{"compound": "Li4AuCu3", "space_group": "Pmm2", "method": "PBEsol", "cell volume (Z = 1) [Å³]": 110.6, "volume per atom [Å³]": 13.82}